Calculated properties

compound  space group  case  theory  work function [eV]
Ba6Ga5O  R-3c  (10-14) surface plane, a half-occupied layer of Ba termination above Ba  r²SCAN  2.3
Ba4SrAu5  P4/mmm  (110) surface, 11.0 Å film  r²SCAN  2.3
PtHg2  P4/mmm  (1 0 1) surface plane  r²SCAN  4.6
Nb5Ru6Pd  Immm  (001) surface, 12.7 Å film  GGA-PBEsol  4.7